DFT results

PBEsol+DMFT run on AlIr2Mo (P4/mmm, No. 123), on the lattice of MoNi2Al finished: electronic heat capacity coefficient γ = 3.240 mJ/(mol K²)
PBEsol+DMFT run on AlCu2Co2 (R-3m, No. 166), (10-11) surface, 4.4 Å film finished: electronic heat capacity coefficient γ = 55.95 mJ/(mol K²)